Computed values

## AuPd8Ca3 (R3m)
r²SCAN results
elastic stiffness constant C11: 169 GPa
elastic stiffness constant C12: 84.7 GPa
elastic stiffness constant C13: 73.0 GPa
elastic stiffness constant C33: 183 GPa
elastic stiffness constant C44: 30.5 GPa
elastic stiffness constant C14: -3.7 GPa